LAK gives rhombohedral Na$_{2}$SrGeS$_{4}$ [R3c, #161] a ΔH$_{f}$ of -1.4 eV/atom.
GGA-PBEsol predicts that TiAuAl [P-62m] has a compression modulus of 142 GPa.